Calculated properties

Crystal & Space group & Case & Theory & Remark & Electron band mass [m_e] & observed \\
\hline
BiUSe4 & C2/m & - & r²SCAN+rVV10 & - & 4.80 & - \\
CF$_{2}$OS & P2$_{1}$/c & ε$_{biax}$ = -0.75% in the (010) plane & r²SCAN+rVV10 & - & 3.12 & - \\
CaLuNO & Pmma & - & r2SCAN & - & 0.36 & - \\
ordered Cd$_{0.5}$Zn$_{0.5}$Se$_{0.25}$Te$_{0.75}$ & Cm & - & PBEsol & - & 0.06 & - \\
Ga$_{2}$AlAs$_{3}$ & C2 & - & vdW-DF3-opt2 & - & 0.05 & - \\
AlH$_{3}$ & R$\bar{3}$c & - & r2SCAN & - & 0.34 & - \\
Li$_{2}$MgI$_{4}$ & Cmmm & - & r2SCAN & - & 0.46 & - \\
TiBrCl$_{3}$ & Pmn2$_{1}$ & - & r²SCAN+rVV10 & - & 17.00 & - \\
MgZn$_{2}$SeO$_{6}$ & C2/c & - & r2SCAN & - & 0.34 & - \\
Zn$_{2}$OSe & I$\bar{4}$2d & - & r2SCAN & - & 0.14 & - \\
CeScCl5 & P21/m & - & r²SCAN+U & - & 42.00 & - \\
β-cristobalite SiO$_{2}$ & I$\bar{4}$2d & - & HSE06 & - & 0.56 & SiO2 (amorphous): electron mass 0.5 m_e (film, tunnelling effective mass, thermally grown thin oxide, Fowler-Nordheim tunnelling) \\
NpHAt2 & R3m & - & r²SCAN+rVV10 & - & 3.60 & - \\
LiSr2AuO4 & P4/mmm & - & TASK & - & 1.46 & - \\
Cu2ZnI4 & P-42m & - & revTPSS & doubtful & 0.24 & - \\
LiTaPtZn & F$\bar{4}$3m & - & r2SCAN & - & 0.34 & - \\
Rb$_{2}$Ag$_{2}$ZrSe$_{4}$ & C222 & at a pressure of 4 GPa & r2SCAN & - & 0.53 & - \\
NZP-type KZr$_{2}$(PO$_{4}$)$_{3}$ & - & - & r2SCAN & - & 8.20 & - \\
YCdInS4 & Imma & - & r2SCAN & - & 0.20 & - \\
W3Mo2S7Se3 & Cm & sheet, 1 layer & optB88-vdW & - & 0.46 & - \\
Dy3CuGeSe7 & P63 & - & r2SCAN & - & 0.51 & - \\
NaCr(SO$_{4}$)$_{2}$ & C2/m & - & r²SCAN+U & - & 13.00 & - \\
CBr2OS & P21/c & - & r²SCAN+D3(BJ) & doubtful & 2.57 & - \\
NpTaO$_{5}$ & C2/c & - & r2SCAN & - & 3.80 & - \\
Cs2ZnSnCl6 & Fm-3m & - & r²SCAN+rVV10 & - & 0.33 & - \\
C$_{6}$H$_{5}$N$_{2}$O$_{6}$Rb & P2$_{1}$/c & - & r²SCAN+rVV10 & - & 13.00 & - \\
In$_{2}$GeTe & I$\bar{4}$2d & - & HSE06 with spin-orbit coupling where it matters, over all directions & - & 0.03 & - \\
InGeF$_{3}$ & P2$_{1}$/m & - & r²SCAN+rVV10 & - & 0.86 & - \\
C$_{2}$H$_{2}$K$_{2}$N$_{8}$O$_{5}$ & Pnna & - & r²SCAN+rVV10 & - & 6.00 & - \\
Sr$_{2}$HfS$_{4}$ & Pbam & - & r²SCAN+rVV10 & - & 0.62 & - \\
Cs$_{2}$AuH$_{5}$ & I4mm & - & PBEsol+D3 & - & 0.70 & - \\
Y$_{2}$ZnHfO$_{6}$ & C2/m & - & HSE06 & - & 0.54 & - \\